{"compound": "CuGaZrSe₃", "space_group": "Cmcm", "method": "r²SCAN", "number of electrons in occupied 4p states per Se atom": 4.6, "mean energy of the filled selenium 4p states measured from the valence band edge [eV]": -3.27}
{"compound": "K₃Ga₂Sb₂", "space_group": "Immm", "method": "r2SCAN+rVV10", "number of electrons in occupied 3p states per K atom": 6.0, "barycentre of the filled part of the K 3p band referenced to the Fermi energy [eV]": -15.14, "number of electrons in occupied 4s states per Ga atom": 1.2, "barycentre of the filled part of the Ga 4s band referenced to the Fermi energy [eV]": -6.94, "number of electrons in occupied 4p states per Ga atom": 2.3, "number of electrons in occupied 5s states per Sb atom": 1.6}
{"compound": "Ba₂Ag₂TeSF₂", "space_group": "P4mm", "method": "r²SCAN", "number of electrons in occupied 5p states per Te atom": 5.1, "mean energy of the filled tellurium 5p states measured from the valence band edge [eV]": -2.05, "number of electrons in occupied 3p states per S atom": 5.2, "mean energy of the filled sulfur 3p states measured from the valence band edge [eV]": -2.44, "number of electrons in occupied 2p states per F atom": 5.7, "mean energy of the filled fluorine 2p states measured from the valence band edge [eV]": -5.20}
{"compound": "ZrZnGa₆", "space_group": "Cmmm", "method": "r²SCAN", "number of electrons in occupied 4d states per Zr atom": 3.3, "barycentre of the filled part of the Zr 4d band referenced to the Fermi energy [eV]": -2.30, "number of electrons in occupied 3d states per Zn atom": 9.9, "barycentre of the filled part of the Zn 3d band referenced to the Fermi energy [eV]": -7.70, "number of electrons in occupied 4s states per Ga atom": 1.2, "barycentre of the filled part of the Ga 4s band referenced to the Fermi energy [eV]": -5.99}
{"compound": "Pd₃GaSn₂", "space_group": "Cmcm", "method": "r²SCAN", "number of electrons in occupied 5s states per Sn atom": 1.5, "barycentre of the filled part of the Sn 5s band referenced to the Fermi energy [eV]": -7.34, "number of electrons in occupied 5p states per Sn atom": 2.4, "barycentre of the filled part of the Sn 5p band referenced to the Fermi energy [eV]": -3.20}
{"compound": "TiPd₅In₂", "space_group": "I4/mmm", "method": "r²SCAN", "number of electrons in occupied 5p states per In atom": 2.2, "barycentre of the filled part of the In 5p band referenced to the Fermi energy [eV]": -4.09}
{"compound": "Ba₂ScV₃O₁₁", "space_group": "P2₁/c", "method": "r²SCAN", "number of electrons in occupied 2p states per O atom": 4.9, "mean energy of the filled oxygen 2p states measured from the valence band edge [eV]": -1.97}
{"compound": "Ag₂PtI₆", "space_group": "P3̄1m", "method": "r2SCAN+rVV10", "number of electrons in occupied 4d states per Ag atom": 9.9, "mean energy of the filled silver 4d states measured from the valence band edge [eV]": -2.87, "number of electrons in occupied 5d states per Pt atom": 8.5, "mean energy of the filled platinum 5d states measured from the valence band edge [eV]": -4.17, "number of electrons in occupied 5p states per I atom": 5.2, "mean energy of the filled iodine 5p states measured from the valence band edge [eV]": -2.48}
{"compound": "Ni₁₄RhAu", "space_group": "Amm2", "method": "r²SCAN", "number of electrons in occupied 3d states per Ni atom": 8.8, "barycentre of the filled part of the Ni 3d band referenced to the Fermi energy [eV]": -2.25, "number of electrons in occupied 4d states per Rh atom": 8.4, "barycentre of the filled part of the Rh 4d band referenced to the Fermi energy [eV]": -2.98, "number of electrons in occupied 5d states per Au atom": 9.6, "barycentre of the filled part of the Au 5d band referenced to the Fermi energy [eV]": -5.86}
{"compound": "CaLaGaAl", "space_group": "F-43m", "method": "r²SCAN", "number of electrons in occupied 4p states per Ga atom": 2.3, "barycentre of the filled part of the Ga 4p band referenced to the Fermi energy [eV]": -1.56, "number of electrons in occupied 3p states per Al atom": 2.2, "barycentre of the filled part of the Al 3p band referenced to the Fermi energy [eV]": -1.46}
{"compound": "Mg6Rh2Ag", "space_group": "P42/mnm", "method": "r²SCAN", "number of electrons in occupied 4d states per Rh atom": 9.0, "barycentre of the filled part of the Rh 4d band referenced to the Fermi energy [eV]": -1.95, "number of electrons in occupied 4d states per Ag atom": 9.9, "barycentre of the filled part of the Ag 4d band referenced to the Fermi energy [eV]": -5.79}
{"compound": "C₃H₁₂Ga₂N₂Se₇", "space_group": "P2₁", "method": "r2SCAN+rVV10", "number of electrons in occupied 2p states per N atom": 3.8, "mean energy of the filled nitrogen 2p states measured from the valence band edge [eV]": -8.98, "number of electrons in occupied 1s states per H atom": 0.6, "mean energy of the filled hydrogen 1s states measured from the valence band edge [eV]": -7.19, "number of electrons in occupied 4s states per Ga atom": 1.0, "mean energy of the filled gallium 4s states measured from the valence band edge [eV]": -7.02}
{"compound": "RhAu7", "space_group": "Fm-3m", "method": "r²SCAN", "number of electrons in occupied 4d states per Rh atom": 8.5, "barycentre of the filled part of the Rh 4d band referenced to the Fermi energy [eV]": -1.28, "number of electrons in occupied 5d states per Au atom": 9.7, "barycentre of the filled part of the Au 5d band referenced to the Fermi energy [eV]": -4.16}
{"compound": "Y₅Ru₂Sn", "space_group": "I4/mcm", "method": "r²SCAN", "number of electrons in occupied 5p states per Sn atom": 3.3, "barycentre of the filled part of the Sn 5p band referenced to the Fermi energy [eV]": -2.18}
{"compound": "Ag₂AlGeSe₄", "space_group": "I4̄", "method": "r2SCAN+rVV10", "number of electrons in occupied 4d states per Ag atom": 9.8, "barycentre of the filled part of the Ag 4d band referenced to the Fermi energy [eV]": -4.18, "number of electrons in occupied 3p states per Al atom": 1.7, "number of electrons in occupied 4s states per Ge atom": 1.7, "barycentre of the filled part of the Ge 4s band referenced to the Fermi energy [eV]": -8.37, "number of electrons in occupied 4p states per Ge atom": 2.0}
{"compound": "C₉H₂₁Cl₂N₃OPt", "space_group": "P1̄", "method": "r2SCAN+rVV10", "number of electrons in occupied 2p states per N atom": 3.6, "mean energy of the filled nitrogen 2p states measured from the valence band edge [eV]": -6.28, "number of electrons in occupied 1s states per H atom": 0.6, "mean energy of the filled hydrogen 1s states measured from the valence band edge [eV]": -5.78, "number of electrons in occupied 5d states per Pt atom": 8.6, "mean energy of the filled platinum 5d states measured from the valence band edge [eV]": -1.64}
{"compound": "SnV(PO₄)₂", "space_group": "P2₁/m", "method": "r2SCAN+U", "number of electrons in occupied 3p states per P atom": 1.0, "mean energy of the filled phosphorus 3p states measured from the valence band edge [eV]": -8.15, "number of electrons in occupied 2p states per O atom": 4.9, "mean energy of the filled oxygen 2p states measured from the valence band edge [eV]": -5.95}
{"compound": "AgZn₂Ga", "space_group": "Imm2", "method": "r²SCAN", "number of electrons in occupied 4d states per Ag atom": 9.8, "barycentre of the filled part of the Ag 4d band referenced to the Fermi energy [eV]": -5.77, "number of electrons in occupied 3d states per Zn atom": 10, "barycentre of the filled part of the Zn 3d band referenced to the Fermi energy [eV]": -8.00, "number of electrons in occupied 4s states per Ga atom": 1.5, "barycentre of the filled part of the Ga 4s band referenced to the Fermi energy [eV]": -6.60}
{"compound": "Ba₂Pd₄AuSb₃", "space_group": "P4̄m2", "method": "r²SCAN", "number of electrons in occupied 5p states per Ba atom": 6.0, "barycentre of the filled part of the Ba 5p band referenced to the Fermi energy [eV]": -13.38, "number of electrons in occupied 4d states per Pd atom": 9.4, "barycentre of the filled part of the Pd 4d band referenced to the Fermi energy [eV]": -2.96, "number of electrons in occupied 5d states per Au atom": 9.8, "barycentre of the filled part of the Au 5d band referenced to the Fermi energy [eV]": -4.08}
{"compound": "BaTaS₃", "space_group": "P6₃/mmc", "method": "r²SCAN", "number of electrons in occupied 5p states per Ba atom": 6.0, "barycentre of the filled part of the Ba 5p band referenced to the Fermi energy [eV]": -14.43, "number of electrons in occupied 5d states per Ta atom": 3.7, "number of electrons in occupied 3p states per S atom": 4.8, "barycentre of the filled part of the S 3p band referenced to the Fermi energy [eV]": -4.15}
{"compound": "ScFe₃B₄", "space_group": "Cmcm", "method": "r²SCAN", "number of electrons in occupied 3d states per Sc atom": 1.9, "barycentre of the filled part of the Sc 3d band referenced to the Fermi energy [eV]": -2.77, "number of electrons in occupied 3d states per Fe atom": 6.8, "barycentre of the filled part of the Fe 3d band referenced to the Fermi energy [eV]": -2.40, "number of electrons in occupied 2p states per B atom": 2.5, "barycentre of the filled part of the B 2p band referenced to the Fermi energy [eV]": -4.61}
{"compound": "Sr₂NiCuAl₄", "space_group": "Amm2", "method": "r²SCAN", "number of electrons in occupied 3d states per Ni atom": 9.0, "barycentre of the filled part of the Ni 3d band referenced to the Fermi energy [eV]": -2.01, "number of electrons in occupied 3d states per Cu atom": 9.7, "barycentre of the filled part of the Cu 3d band referenced to the Fermi energy [eV]": -3.74, "number of electrons in occupied 3p states per Al atom": 2.6, "barycentre of the filled part of the Al 3p band referenced to the Fermi energy [eV]": -2.63}
{"compound": "LaScAl₂", "space_group": "P4/mmm", "method": "r²SCAN", "number of electrons in occupied 5d states per La atom": 2.4, "barycentre of the filled part of the La 5d band referenced to the Fermi energy [eV]": -1.88, "number of electrons in occupied 4f states per La atom": 0.2, "barycentre of the filled part of the La 4f band referenced to the Fermi energy [eV]": -1.07, "number of electrons in occupied 3d states per Sc atom": 1.9, "barycentre of the filled part of the Sc 3d band referenced to the Fermi energy [eV]": -1.79}
{"compound": "La₃CoGa₃Si₂", "space_group": "P6̄2m", "method": "r²SCAN", "number of electrons in occupied 5d states per La atom": 2.3, "barycentre of the filled part of the La 5d band referenced to the Fermi energy [eV]": -2.48, "number of electrons in occupied 4f states per La atom": 0.2, "barycentre of the filled part of the La 4f band referenced to the Fermi energy [eV]": -1.70, "number of electrons in occupied 3d states per Co atom": 7.8, "barycentre of the filled part of the Co 3d band referenced to the Fermi energy [eV]": -1.82}
{"compound": "BaPd₂GeAs", "space_group": "I4/mmm", "method": "r²SCAN", "number of electrons in occupied 5p states per Ba atom": 6.0, "barycentre of the filled part of the Ba 5p band referenced to the Fermi energy [eV]": -13.18, "number of electrons in occupied 4d states per Pd atom": 9.3, "barycentre of the filled part of the Pd 4d band referenced to the Fermi energy [eV]": -3.08, "number of electrons in occupied 4s states per Ge atom": 1.6, "barycentre of the filled part of the Ge 4s band referenced to the Fermi energy [eV]": -8.35}
{"compound": "Er₃NiSi₃", "space_group": "C2/m", "method": "r²SCAN", "number of electrons in occupied 5d states per Er atom": 2.2, "barycentre of the filled part of the Er 5d band referenced to the Fermi energy [eV]": -2.38, "number of electrons in occupied 3d states per Ni atom": 8.9, "barycentre of the filled part of the Ni 3d band referenced to the Fermi energy [eV]": -2.09, "number of electrons in occupied 3p states per Si atom": 3.0, "barycentre of the filled part of the Si 3p band referenced to the Fermi energy [eV]": -2.93}
{"compound": "Heusler ScPd₂Pb", "method": "r²SCAN", "number of electrons in occupied 3d states per Sc atom": 1.7, "barycentre of the filled part of the Sc 3d band referenced to the Fermi energy [eV]": -2.48, "number of electrons in occupied 4d states per Pd atom": 9.4, "barycentre of the filled part of the Pd 4d band referenced to the Fermi energy [eV]": -3.31, "number of electrons in occupied 6s states per Pb atom": 1.5, "barycentre of the filled part of the Pb 6s band referenced to the Fermi energy [eV]": -9.38}
{"compound": "AcAsO₄", "space_group": "P2₁/c", "method": "r²SCAN", "number of electrons in occupied 6d states per Ac atom": 1.0, "mean energy of the filled actinium 6d states measured from the valence band edge [eV]": -2.49, "number of electrons in occupied 5f states per Ac atom": 0.4, "mean energy of the filled actinium 5f states measured from the valence band edge [eV]": -1.99, "number of electrons in occupied 4s states per As atom": 0.5, "mean energy of the filled arsenic 4s states measured from the valence band edge [eV]": -7.47}
{"compound": "K₂IrOs₃O₁₂", "space_group": "C2", "method": "r²SCAN", "number of electrons in occupied 3p states per K atom": 6.0, "barycentre of the filled part of the K 3p band referenced to the Fermi energy [eV]": -13.43, "number of electrons in occupied 5d states per Ir atom": 6.6, "barycentre of the filled part of the Ir 5d band referenced to the Fermi energy [eV]": -3.73, "number of electrons in occupied 5d states per Os atom": 5.1, "barycentre of the filled part of the Os 5d band referenced to the Fermi energy [eV]": -5.28}
{"compound": "AgPN₂", "space_group": "I4̄2d", "method": "r²SCAN", "number of electrons in occupied 4d states per Ag atom": 9.9, "mean energy of the filled silver 4d states measured from the valence band edge [eV]": -2.59, "number of electrons in occupied 3p states per P atom": 1.4, "mean energy of the filled phosphorus 3p states measured from the valence band edge [eV]": -7.66, "number of electrons in occupied 2p states per N atom": 4.4, "mean energy of the filled nitrogen 2p states measured from the valence band edge [eV]": -4.21}
{"compound": "Ti3TeI4Br3", "space_group": "P3m1", "method": "r2SCAN+U+rVV10", "number of electrons in occupied 3d states per Ti atom": 2.5, "mean energy of the filled titanium 3d states measured from the valence band edge [eV]": -1.80, "number of electrons in occupied 5s states per Te atom": 1.8, "mean energy of the filled tellurium 5s states measured from the valence band edge [eV]": -10.00, "number of electrons in occupied 5p states per Te atom": 4.5, "mean energy of the filled tellurium 5p states measured from the valence band edge [eV]": -1.37}
{"compound": "C6H11NO3S", "space_group": "C2", "method": "r2SCAN+rVV10", "number of electrons in occupied 2p states per C atom": 2.6, "mean energy of the filled carbon 2p states measured from the valence band edge [eV]": -5.72, "number of electrons in occupied 1s states per H atom": 0.6, "mean energy of the filled hydrogen 1s states measured from the valence band edge [eV]": -5.85, "number of electrons in occupied 2p states per O atom": 4.6, "mean energy of the filled oxygen 2p states measured from the valence band edge [eV]": -4.23}